DFT results

Ba2Si3O8 (P2_1/c), substitutional Gd impurity at the Ba site (Gd_Ba), site 4e at 0.08 0.23 0.11 by r²SCAN with HSE06 band edges → unpaired electrons outside 4f shells (charge +1) 0.00, unpaired electrons outside 4f shells (charge 0) 1, unpaired electrons outside 4f shells (charge -1) 0.00